According to r2SCAN+rVV10, Sb₂Se₂S (#166) has a CV at 50 K of 56.5 J/(mol K), a CV at 100 K of 96.5 J/(mol K), a CV at 200 K of 116.0 J/(mol K), a CV at 298 K of 120.5 J/(mol K), a CV at 600 K of 123.5 J/(mol K) and a CV at 1000 K of 124.5 J/(mol K).